CuPd(110) on a Pd-terminated delafossite-type PdCoO2(0001) substrate; r²SCAN+rVV10; work of separation 4.15 J/m2; work of adhesion (lesser of the work of separation and twice the metal surface energy) 3.90 J/m2; Young's contact angle 0 °; interfacial distance 2.11 Å